{"compound": "Ba2CoO3Br", "space_group": "P4/nmm", "method": "a learned potential, harmonic, at constant volume, on a structure that the potential relaxed and DFT didn't", "harmonic vibrational heat capacity at T = 298 K using a machine-learning force field (MLFF) [J/(mol K)]": 154.7}
{"compound": "rock-salt RbH", "space_group": "Fm-3m", "method": "GGA-PBE", "remark": "doubtful", "coefficient of linear expansion at 300 K averaged over the three principal axes [ppm/°C]": 42.29, "Grüneisen coefficient at a temperature of 300 K": 1.219, "heat capacity at constant pressure (300 K) [J/(mol K)]": 41.70, "entropy S at T = 298.15 K [J/(mol K)]": 64.58}
{"compound": "WMoSi4", "space_group": "P4/mmm", "method": "PET-OMAD-S (machine-learned potential)", "entropy S at T = 298.15 K [J/(mol K)]": 127.44}
{"compound": "Ca4NiO6", "space_group": "R-3c", "method": "a learned potential, quasi-harmonic to first order, at constant pressure, on a structure that the potential relaxed and DFT didn't", "MLIP-predicted specific heat at constant pressure at 300 K [J/(mol K)]": 221}
{"compound": "Zr6RuBi2", "space_group": "P-62m", "system": "element: Ru", "method": "PBEsol, harmonic", "PBEsol first phonon gap edge ratio (upper/lower, 1 if gapless)": 1.12, "phonon zero-point energy (ZPE) with the PBEsol functional [meV/atom]": 24.2, "vibrational contribution to the entropy at T = 298 K from DFT-PBEsol [J/(mol K)]": 350.1, "normalized first moment of the Ru partial phonon DOS (PBEsol) [cm-1]": 112, "average force constant of the Ru atoms from DFT-PBEsol [N/m]": 88, "Ru RMS thermal displacement per Cartesian direction at 0 K from PBEsol [Å]": 0.043}
{"compound": "Nb3W", "space_group": "Fm-3m", "method": "GGA-PBEsol", "coefficient of linear expansion at 300 K averaged over the three principal axes [ppm/°C]": 6.289, "Grüneisen coefficient at a temperature of 300 K": 1.702, "heat capacity at constant pressure (300 K) [J/(mol K)]": 98.04, "entropy S at T = 298.15 K [J/(mol K)]": 132.36}
{"compound": "Li3MoO4", "space_group": "P-1", "method": "r2SCAN, harmonic, at constant volume", "lattice specific heat at 298 K in the harmonic approximation (r2SCAN) [J/(mol K)]": 147.2}
{"compound": "Tb2Ir2CuBe", "space_group": "C2/m", "method": "PBEsol, harmonic", "PBEsol first phonon gap edge ratio (upper/lower, 1 if gapless)": 1.19, "phonon zero-point energy (ZPE) with the PBEsol functional [meV/atom]": 30.1, "vibrational contribution to the entropy at T = 298 K from DFT-PBEsol [J/(mol K)]": 217.8, "isochoric heat capacity at T = 298 K from harmonic lattice dynamics (DFT-PBEsol) [J/(mol K)]": 140.4}
{"compound": "theta-TaN", "method": "PET-OMAD-S (machine-learned potential)", "entropy S at T = 298.15 K [J/(mol K)]": 37.20, "experiment": "TaN (phase not stated): standard entropy = 41.8 J/(mol K) (single crystal, 298 K)"}
{"compound": "D022 TaAl3", "method": "GGA-PBEsol", "entropy S at T = 298.15 K [J/(mol K)]": 96.16}
{"compound": "Sr4H4BrCl3", "space_group": "I4mm", "method": "PET-OMAD-S (machine-learned potential)", "coefficient of linear expansion at 300 K averaged over the three principal axes [ppm/°C]": 21.79, "Grüneisen coefficient at a temperature of 300 K": 1.651, "heat capacity at constant pressure (300 K) [J/(mol K)]": 228.6, "entropy S at T = 298.15 K [J/(mol K)]": 325.4}
{"compound": "Ra2PdZrO6", "space_group": "Fm-3m", "method": "PBEsol, harmonic", "PBEsol first phonon gap edge ratio (upper/lower, 1 if gapless)": 1.09, "phonon zero-point energy (ZPE) with the PBEsol functional [meV/atom]": 55.0, "vibrational contribution to the entropy at T = 298 K from DFT-PBEsol [J/(mol K)]": 235}